Simulation summary

We ran r2SCAN+rVV10 on Ag2CeS4Tl2 (C2/m) and found that its elastic stiffness C44 is 15.2 GPa, its elastic stiffness C55 is 16.1 GPa, its elastic stiffness C66 is 23.6 GPa, its elastic stiffness C15 is 1.0 GPa, its elastic stiffness C25 is 2.7 GPa and its elastic stiffness C35 is 2.5 GPa.

We ran DFT (r2SCAN) on FeAsP (Pmn21) (remark: signs depend on the cell's orientation) and found that its d15 coefficient is -1.9 pC/N, its d24 coefficient is -0.1 pC/N, its d31 coefficient is -0.5 pC/N, its d32 coefficient is -0.1 pC/N and its d33 coefficient is 0.0 pC/N.